{"compound": "MgInAlTe₄", "space_group": "I4̄, No. 82", "method": "rev-vdW-DF2", "cell volume V (Z = 2) [Å³]": 479.8, "volume per atom [Å³]": 34.27}